Simulation summary

compound  symmetry  method  remark  result
ZnC₄H₄Se₄  C2  MACE-MPA-0 (machine-learned potential)  -  cell volume V (26 atoms) 499.0 Å³
trinickel silicide  P6₃/mmc  r²SCAN  -  cell volume V 83.36 Å³; number of atoms in the cell 8
Al5P2As2Sb  Imm2  r²SCAN  -  cell volume V 461.4 Å³; number of formula units Z 2; volume per atom 23.07 Å³
potassium nickel gallium arsenide K₂NiGaAs₂  Cmce  PBE  -  cell volume V 1344 Å³; number of atoms in the cell 48
Na₃GaO(O₂)₂  P1̄  r²SCAN  -  cell volume V (Z = 2) 230.4 Å³
Ba2CoRuO6  P63mc  r²SCANh  -  cell volume V (20 atoms) 261.8 Å³
barium tritelluride  Pmm2  r²SCAN+rVV10  -  cell volume V 148.8 Å³; number of formula units Z 1
Hf2ZrB6  P6/mmm  r²SCAN  -  cell volume V 90.18 Å³; number of atoms in the cell 9
Pt2Mo-type VNi₂  -  PET-OMAD-S (machine-learned potential)  -  cell volume V (6 atoms) 65.87 Å³
rutile chromium dioxide  -  PBE  -  cell volume V (Z = 2) 57.85 Å³; volume per atom 9.642 Å³
HfAu₅ intermetallic  P6̄2m  PBEsol  -  cell volume V 104.3 Å³; number of formula units Z 1
RuFe2Pd  P4/mmm  PBEsol  doubtful  cell volume V 51.78 Å³; number of atoms in the cell 4
calcium strontium bromide Ca₂SrBr₆  P6̄2m  r²SCAN  -  cell volume V 256.8 Å³; number of atoms in the cell 9; volume per atom 28.54 Å³
NaLaBi2O6  R3  BLYP  -  cell volume V (hexagonal axes) 499.1 Å³; number of formula units Z 3
O3-type sodium chromium disulfide  -  PBEsol  -  cell volume V (hexagonal axes, Z = 3) 208.5 Å³
Pb₄CGe₃  P4̄m2  r²SCAN  -  cell volume V 226.8 Å³; number of atoms in the cell 8; volume per atom 28.35 Å³
silver thallium gallium sulfide Ag₃TlGa₂S₆  I4̄  HSEsol  -  cell volume V (48 atoms) 1065 Å³
BiAsO4  P21/c  PBEsol  -  cell volume V 322.9 Å³; number of formula units Z 4
Sc2YN3  P-3m1  SevenNet-0 (machine-learned potential)  -  cell volume V 151.6 Å³; number of atoms in the cell 12
strontium silver lead fluoride SrAg₂PbF₈  Pmmm  r²SCAN  -  cell volume V 178.6 Å³; number of atoms in the cell 12; volume per atom 14.88 Å³
V₄Rh₄ZnIn₃ intermetallic  I4mm  PET-MAD-S 1.6 (machine-learned potential)  -  cell volume V (24 atoms) 380.3 Å³
AgHBrI  Pm  r²SCAN  -  cell volume V 117.3 Å³; number of atoms in the cell 4
Y₄Ag₃In intermetallic  P4/mmm  PBEsol  -  cell volume V (Z = 1) 188.9 Å³
nickel yttrium selenide NiYSe  Amm2  r²SCAN  -  cell volume V (6 atoms) 108.4 Å³